Simulation summary

Compound	Space group	System	Functional	Remark	Result	observed
tin monoxide	Pmn2₁, orthorhombic	free-standing 2D crystal, 4L	PBE+D3(BJ)	-	cleavage energy Ecl 0.4 J/m^2	-
PbSn₂F₆	P1̄, triclinic	-	r²SCAN	-	r2SCAN-calculated ε_inf 3.47	-
MgIn2Te3	Immm	-	r2SCAN+rVV10, for the best-conducting or the mean polarisation	-	energy ħω_pl of the lowest plasma resonance (highest-conductivity or mean polarisation) 1.55 eV	-
Cs2Ba2V3F12	R-3m	-	r2SCAN+U	-	density 4.86 g cm⁻³; E_hull (compound itself excluded from the hull) 85 meV per atom	-
In2GaAlN4	Pm	-	PBEsol	-	ΔHf -0.5 eV/atom	-
ordered MoAs₀.₅Sb₀.₅	P6̄m2, hexagonal	-	PET-OMAD-S (machine-learned potential)	without LO-TO splitting	maximum zone-center phonon frequency (no LO-TO splitting) 284 cm-1	-
PbSb2O6-type calcium metaantimonate	P3̄1m, trigonal	-	PBE	-	density 5.03 g cm⁻³; E_hull (compound itself excluded from the hull) -102 meV per atom; E_coh 4.74 eV/atom	-
rutile hafnia	-	[100] axis strained uniaxially by +1.2%	PBEsol	doubtful	ε(0) 26	unstrained HfO2 (phase not stated): static permittivity = 21 (approximate value)
FeNiO₂	P4/mmm, tetragonal	-	MACE-MPA-0 (machine-learned potential)	-	wavenumber of the lowest-lying optical phonon at the Brillouin zone centre (negative if imaginary) 152.6 cm-1	-
Sc₂BC₂	I4/mmm, tetragonal	-	r²SCAN	-	D(E) averaged from about 0.2 eV below to about 0.2 eV above EF 0.339 states/eV per atom; Drude plasma energy ħω_p averaged over directions 3.933 eV; basal-plane Drude plasma energy ħω_p 2.987 eV; Drude plasma frequency for light polarized along c 5.345 eV; orientationally averaged ρλ figure of merit 15.73 10⁻¹⁶ Ω m²; basal-plane ρλ 20.82 10⁻¹⁶ Ω m²	-
Cs3GeI3Br2	Amm2	-	r²SCAN	-	density 3.90 g cm⁻³; E_hull (compound itself excluded from the hull) 2 meV per atom; E_coh 2.80 eV/atom	-
Be3Al3C3N	R-3m	-	r²SCAN	-	net spin moment 0.0 μB/atom	-